formula, space group, system, theory, remark, magnetic moment [μB per atom]
CuHfGeAs, P4/nmm, -, r²SCAN, -, 0.00
Fe7Si2O12, C2/c, -, PBEsol+SOC, -, 1.20
ZnPd2CoSc4, R-3m, -, r²SCAN, -, 0.00
Mn3Sr2O8, C2/m, -, r2SCAN+U, -, 0.00
monoclinic lithium metavanadate, C2/c, -, r2SCAN+U, -, 0.00
IrV, Cmcm, -, r²SCAN, -, 0.00
NpNiNaS3, Cmcm, -, r²SCAN, -, 0.33
BaSm2CuO5, Pnma, -, GGA-PBE, in its own antiferromagnetic order; 4f moments left out, 0.00
ZrGaBa2Te5, Cmc2_1, -, r2SCAN+rVV10, -, 0.00
LaCo2Al2B, P4/mmm, -, r²SCAN, -, 0.26
dolomite-type MgSnB2O6, -, -, HSE06, -, 0.00
UPaNa2O6, P2_1/c, -, r²SCAN, -, 0.10
NiCu2Rb3F9, C2, -, r2SCAN+U, -, 0.00
InKO2, Pbca, -, r²SCAN, -, 0.00
Au3Pd4V, I4/mmm, -, r²SCAN, -, 0.00
AgH2F4, Fddd, -, r2SCAN+rVV10, -, 0.00
TiNb2AuN, P4/mmm, -, r²SCAN, -, 0.00
MnB4, Pnnm, -, r²SCAN, -, 0.00
Al4NiCo2Ru, P4/mmm, -, HSE06, -, 0.20
MgLi2O2, P4_2/nmc, -, HSE06, -, 0.00
Ca2Cu6Pt7AuO24, P-1, -, r2SCAN+U, the magnetic order is undecided, 0.08
Co2Sc6Si, Immm, -, r²SCAN, -, 0.00
CaVF5, C2/c, -, r2SCAN+U, -, 0.00
PuCs2Br4F2, C2/m, -, r2SCAN+rVV10, -, 0.44
Mn4Rh2As3, Amm2, -, r²SCAN, -, 0.95
Co6NiGe, P-6m2, "ε_biax = +1.5% in the (0001) plane, all other strains zero", vdW-DF2, -, 1.18
ReVSe2Te2, P-6m2, -, r²SCAN, -, 0.27
AlCo2La, R-3m, cell parameters taken from LaPd2Al, HSE06, -, 0.96
Au3Pd4Cr, I4/mmm, ferromagnetic, r²SCAN, -, 0.46
FeCoAl4, I41/amd, -, r²SCAN, the magnetic order is undecided, 0.17
ZnY2GeO6, P-1, -, r²SCAN, -, 0.00
HfCa4N4, P-1, -, HSE06, -, 0.00